Computed values

Compound	Space group	Method	Result
Hf₂ZrRhAu₂Al₃	Amm2	PBEsol	conventional cell volume (18 atoms) 315.9 Å³; volume per atom 17.55 Å³
VSiC₂	P6₃mc	PET-OMat-S (machine-learned potential)	conventional cell volume (Z = 2) 89.00 Å³
EuPdCuP₂	I4̄m2	r2SCAN	conventional cell volume (10 atoms) 165.2 Å³; volume per atom 16.52 Å³
ZrNbSiGe	Pmm2	PET-MAD-S 1.6 (machine-learned potential)	conventional cell volume 140.3 Å³; number of formula units Z 2
AgCd2F6	C2/m	r2SCAN	conventional cell volume (18 atoms) 238.7 Å³
β-Sn₃N₄	P6₃/m	PET-MAD-S 1.6 (machine-learned potential)	conventional cell volume 234.5 Å³; number of formula units Z 2
Zr₂TiCu₃	P4/mmm	HSE06	conventional cell volume (6 atoms) 99.69 Å³; volume per atom 16.61 Å³
antiperovskite Ni₃InN	-	PBEsol	conventional cell volume 55.69 Å³; number of formula units Z 1; volume per atom 11.14 Å³
HfVGa	P4/nmm	HISS	conventional cell volume 99.84 Å³; number of atoms in the cell 6
Zr6AuSn2	P-62m	r²SCAN+rVV10	conventional cell volume (Z = 1) 200.2 Å³; volume per atom 22.24 Å³
CaNbIr2Zn	F222	PBEsol	conventional cell volume 374.2 Å³; number of atoms in the cell 20
cubic SrSi₂	-	PBE	conventional cell volume (12 atoms) 280.7 Å³
ScTiCu₄GaAl	P4/mmm	r2SCAN	conventional cell volume 111.1 Å³; number of atoms in the cell 8; volume per atom 13.88 Å³
Cs₃Sb₂Br₉	P3̄m1	PBE	conventional cell volume (14 atoms) 572.7 Å³
FeIr3	Pm-3m	PET-OMat-S (machine-learned potential)	conventional cell volume 55.65 Å³; number of formula units Z 1; volume per atom 13.91 Å³
TiMoSi	Ima2	PBEsol	conventional cell volume (12 atoms) 174.6 Å³